Computed values

r2SCAN with HSE06 band edges predicts that Ta on Li's site in beta-Li3TaO4 (C2/c) (site 8f at 0.04 0.1 0.13) (remark: further charges may be stable) has a zero-phonon line (ZPL) for hole capture at q = +2 of 3.86 eV. r2SCAN with HSE06 band edges predicts that a vacant O site in Al₂Sr₂O₅ (Ima2, no. 46) (direct coordinates 0.01 0.75 0.25, Wyckoff symbol 8c) (remark: further charges may be stable) has a zero-phonon line (ZPL) for hole capture at q = +1 of 3.05 eV, a lattice reorganization energy λ (h⁺ capture, initial q = +1) of 1.36 eV, an average phonon energy for hole capture in charge state +1 of 61 meV, a HR factor S, lower limit (h⁺ capture, charge state +1) of 22.4, a classical barrier for nonradiative hole capture in charge state +1 of 0.53 eV and a peak emission energy E_em for hole capture at charge +1 (if radiative) of 1.70 eV. r2SCAN with HSE06 band edges gives Sn on Sb's site in NbSbO4 (Pna21) (remark: further charges may be stable) a 0–0 transition energy for electron capture starting from charge state 0 of 2.35 eV, a structural relaxation energy after a defect of charge 0 captures an electron of 1.00 eV, an average phonon energy ⟨ħω⟩ for electron trapping at a defect of charge 0 of 56 meV, a lower bound on the Huang–Rhys factor S for electron capture in charge state 0 of 17.8, a classical electron capture barrier for charge state 0 of 0.45 eV and a peak photon energy emitted if electron capture by the 0 charge state is radiative of 1.35 eV. r2SCAN+rVV10 with HSE06 band edges gives a Br atom occupying a S lattice site in Nb₂S₉ (P1̄, no. 2) (Wyckoff position 2i (0.4, 0.09, 0.21)) a 0–0 transition energy for electron capture starting from charge state 0 of 1.35 eV, a structural relaxation energy after a defect of charge 0 captures an electron of 0.19 eV, an average phonon energy ⟨ħω⟩ for electron trapping at a defect of charge 0 of 34 meV, a lower bound on the Huang–Rhys factor S for electron capture in charge state 0 of 5.4, a classical electron capture barrier for charge state 0 of 1.84 eV and a peak photon energy emitted if electron capture by the 0 charge state is radiative of 1.17 eV. r2SCAN with HSE06 band edges predicts that a H interstitial defect in K₂GeI₆O₁₈ (R3̄, no. 148) has a zero-phonon line (ZPL) for hole capture at q = -1 of 2.63 eV, a lattice reorganization energy λ (h⁺ capture, initial q = -1) of 0.91 eV, an average phonon energy for hole capture in charge state -1 of 53 meV, a HR factor S, lower limit (h⁺ capture, charge state -1) of 17.2, a classical barrier for nonradiative hole capture in charge state -1 of 0.81 eV and a peak emission energy E_em for hole capture at charge -1 (if radiative) of 1.72 eV. r2SCAN with HSE06 band edges gives a N atom occupying an O lattice site in SnAl₄O₇ (Pmn2₁, no. 31) (4b position, fractional coordinates 0.22, 0.36, 0.17) (remark: further charges may be stable) a 0–0 transition energy for electron capture starting from charge state 0 of 2.57 eV, a structural relaxation energy after a defect of charge 0 captures an electron of 1.12 eV, an average phonon energy ⟨ħω⟩ for electron trapping at a defect of charge 0 of 73 meV, a classical electron capture barrier for charge state 0 of 0.47 eV, a peak photon energy emitted if electron capture by the 0 charge state is radiative of 1.45 eV and a FWHM at room temperature of the luminescence from electron capture by a centre of charge 0 of 0.71 eV. r2SCAN+rVV10 with HSE06 band edges predicts that Ba vacancy in rock-salt BaS (Fm-3m) (remark: further charges may be stable) has a 0–0 transition energy for electron capture starting from charge state +2 of 2.06 eV, a structural relaxation energy after a defect of charge +2 captures an electron of 1.33 eV, an average phonon energy ⟨ħω⟩ for electron trapping at a defect of charge +2 of 20 meV, a lower bound on the Huang–Rhys factor S for electron capture in charge state +2 of 68.2, a classical electron capture barrier for charge state +2 of 0.10 eV and a peak photon energy emitted if electron capture by the +2 charge state is radiative of 0.72 eV. r2SCAN with HSE06 band edges gives the Cu self-interstitial in CuLiO (I4/mmm, no. 139) a zero-phonon line (ZPL) for hole capture at q = 0 of 1.20 eV, a lattice reorganization energy λ (h⁺ capture, initial q = 0) of 0.19 eV, an average phonon energy for hole capture in charge state 0 of 60 meV, a HR factor S, lower limit (h⁺ capture, charge state 0) of 3.2, a classical barrier for nonradiative hole capture in charge state 0 of 1.31 eV and a peak emission energy E_em for hole capture at charge 0 (if radiative) of 1.01 eV. r2SCAN with HSE06 band edges predicts that a Ta atom occupying a Ga lattice site in cubic gallium(III) arsenide has a 0–0 transition energy for electron capture starting from charge state +1 of 0.82 eV, a structural relaxation energy after a defect of charge +1 captures an electron of 0.11 eV, an average phonon energy ⟨ħω⟩ for electron trapping at a defect of charge +1 of 26 meV, a lower bound on the Huang–Rhys factor S for electron capture in charge state +1 of 4.5, a classical electron capture barrier for charge state +1 of 1.10 eV and a peak photon energy emitted if electron capture by the +1 charge state is radiative of 0.71 eV. r2SCAN with HSE06 band edges predicts that a vacant Ca site in calcium scandium oxide (CaSc₂O₄) (Cmcm, no. 63) has a 0–0 transition energy for electron capture starting from charge state -1 of 3.11 eV, a structural relaxation energy after a defect of charge -1 captures an electron of 1.18 eV, an average phonon energy ⟨ħω⟩ for electron trapping at a defect of charge -1 of 56 meV, a lower bound on the Huang–Rhys factor S for electron capture in charge state -1 of 21.0, a classical electron capture barrier for charge state -1 of 0.79 eV and a peak photon energy emitted if electron capture by the -1 charge state is radiative of 1.93 eV. DFT-HSE06 predicts that the O self-interstitial in ordered inverse spinel dizinc stannate (P4₁22, no. 91) has a 0–0 transition energy for electron capture starting from charge state +1 of 2.39 eV, a structural relaxation energy after a defect of charge +1 captures an electron of 1.48 eV, an average phonon energy ⟨ħω⟩ for electron trapping at a defect of charge +1 of 90 meV, a lower bound on the Huang–Rhys factor S for electron capture in charge state +1 of 16.4, a classical electron capture barrier for charge state +1 of 0.14 eV and a peak photon energy emitted if electron capture by the +1 charge state is radiative of 0.91 eV. r2SCAN+rVV10 with HSE06 band edges gives a F atom occupying a S lattice site in Ga₂TeS₂ (Cc, no. 9) (site 4a: 0.19 0.09 0.61) a zero-phonon line (ZPL) for hole capture at q = -1 of 1.44 eV, a lattice reorganization energy λ (h⁺ capture, initial q = -1) of 0.64 eV, an average phonon energy for hole capture in charge state -1 of 19 meV, a HR factor S, lower limit (h⁺ capture, charge state -1) of 33.3, a classical barrier for nonradiative hole capture in charge state -1 of 0.25 eV and a peak emission energy E_em for hole capture at charge -1 (if radiative) of 0.80 eV. r2SCAN with HSE06 band edges gives As on S's site in Th2S5 (Pbcn) (site 8d at 0.1 0.4 0.15) (remark: further charges may be stable) a 0–0 transition energy for electron capture starting from charge state 0 of 2.12 eV, a structural relaxation energy after a defect of charge 0 captures an electron of 0.40 eV, an average phonon energy ⟨ħω⟩ for electron trapping at a defect of charge 0 of 21 meV, a lower bound on the Huang–Rhys factor S for electron capture in charge state 0 of 19.4, a classical electron capture barrier for charge state 0 of 1.85 eV and a peak photon energy emitted if electron capture by the 0 charge state is radiative of 1.72 eV. r2SCAN with HSE06 band edges predicts that N on O's site in Ba3ZnNb2O9 (P-3m1) (site 6i at 0.17 0.83 0.68) (remark: further charges may be stable) has a 0–0 transition energy for electron capture starting from charge state 0 of 2.68 eV, a structural relaxation energy after a defect of charge 0 captures an electron of 1.30 eV, an average phonon energy ⟨ħω⟩ for electron trapping at a defect of charge 0 of 58 meV, a lower bound on the Huang–Rhys factor S for electron capture in charge state 0 of 22.5, a classical electron capture barrier for charge state 0 of 0.37 eV and a peak photon energy emitted if electron capture by the 0 charge state is radiative of 1.38 eV. r2SCAN+rVV10 with HSE06 band edges gives a F atom occupying a S lattice site in ordered GeSe₀.₈₇₅S₀.₁₂₅ (P1̄, no. 2) a 0–0 transition energy for electron capture starting from charge state 0 of 0.74 eV and a classical electron capture barrier for charge state 0 of 0.04 eV. r2SCAN with HSE06 band edges predicts that a vacant P site in CdSiAsP (I2₁2₁2₁, no. 24) (remark: further charges may be stable) has a 0–0 transition energy for electron capture starting from charge state 0 of 1.05 eV, a structural relaxation energy after a defect of charge 0 captures an electron of 0.25 eV, an average phonon energy ⟨ħω⟩ for electron trapping at a defect of charge 0 of 25 meV, a lower bound on the Huang–Rhys factor S for electron capture in charge state 0 of 10.0, a classical electron capture barrier for charge state 0 of 0.61 eV and a peak photon energy emitted if electron capture by the 0 charge state is radiative of 0.79 eV.